Computed values

r²SCAN predicts that CaAl2SiN4 (space group Pmn2_1) has an effective e33 along the optimum direction of 1.12 C m⁻², a longitudinal piezoelectric d constant maximised over direction of 4.3 pC/N, a largest shear piezoelectric strain coefficient of 9.1 pC/N, a magnitude of the hydrostatic piezoelectric strain constant of 0.1 pC/N, a maximum longitudinal g coefficient of 47.9 mV m/N and a highest electromechanical coupling constant K² (thickness mode) of 4.0 %.
r²SCAN predicts that Fe5Co (space group P-3m1) has an absorption cross section per unit volume of a small sphere in water from 400 to 700 nm of 15 μm²/μm³ and an absorption cross section per unit volume of a small sphere in water from 700 to 1350 nm of 5.7 μm²/μm³.
GAM gives KO2Cl (space group C2/c) a mean electronic dielectric constant ε∞ of 2.284 and a polarization-averaged long-wavelength refractive index of 1.511.
r²SCAN gives Y3GaO6 (space group Cmc2_1) a mean onsite force constant of the yttrium atoms of 239 N/m, a mean onsite force constant of the gallium atoms of 366 N/m and a mean onsite force constant of the oxygen atoms of 189 N/m.
DFT-LDA gives ordered VSi0.75Ge0.25S (space group I-42m) (remark: doubtful: it includes the strain energy of another functional's geometry) a heat of formation of -0.6 eV atom⁻¹.
r2SCAN+rVV10 predicts that CuGa2AsTe2 (space group I-4m2) (at 300 kelvin) has a median heat-carrier MFP of 110 nm, a κ-weighted median phonon speed of 2.1 km/s and a median τph (heat carriers) of 50 ps.
r2SCAN and r2SCAN+rVV10 gives Nb2PS10 (space group P2_12_12) a static relative permittivity of 6.
DD-RSH-CAM gives tetracyanoethylene (space group P2_1/c) (+1.6% biaxial strain parallel to (010), zero out-of-plane strain) a calculated direct gap Eg,dir of 4.680 eV.
HSE gives a random alloy of VMo0.5P0.5O5 (space group P4/n) a calculated band-gap energy of 1.8 eV.
r2SCAN+D3(BJ) predicts that ordered BiSbSe0.5Te2.5 (space group C2/m) has a mean Sb–neighbor distance (6 nearest neighbors) of 3.047 Å and a mean Bi–neighbor distance (6 nearest neighbors) of 3.105 Å.
r²SCAN gives Pd2AgGa8 (space group C2/m) an average QTAIM atomic volume of Pd of 19.1 Å³, an average QTAIM atomic volume of Ag of 20.1 Å³ and an average QTAIM atomic volume of Ga of 17.2 Å³.
r2SCAN+SOC gives electron transport in antifluorite potassium sulfide a maximum PF/τ at room temperature of 2.5 ×10¹⁰ W/(m K² s), a maximum PF/τ at 600 K of 7.0 ×10¹⁰ W/(m K² s) and a maximum PF/τ at 900 K of 13 ×10¹⁰ W/(m K² s).
r2SCAN+DMFT at 600 K with a fixed double counting predicts that CrMn2GeC (space group Cmcm) (double counting: fixed, bands: r2scan, kelvin: 600) has a percentage of magnetic-ion-derived states at the poorer edge of the DMFT gap Eg, reported as 0 if Eg is zero or set by a wide band of 0.00 %.
HSE gives LaRu2P2 (space group I4/mmm) a calculated band-gap energy of 0.0 eV. When LaRu2P2 (I4/mmm) is measured, the band gap is 0 eV (a metal, no gap).
HSE predicts that Ga2GeO5 (space group Pnnm) has a calculated smallest valence-to-conduction band separation at the same k-point of 4.48 eV and a calculated Eg^SOC of 4.48 eV.
r²SCAN gives Er3Pt2Ga9 (space group Immm) a ħω_p of 4.10 eV, a square root of the mean-square Fermi velocity of 6.52 ×10⁵ m/s, a ρλ of 20.4 ×10⁻¹⁶ Ω m², an ωp,min of 2.87 eV, a ħω_p (max) of 4.66 eV and a best-axis ρλ of 15.7 ×10⁻¹⁶ Ω m².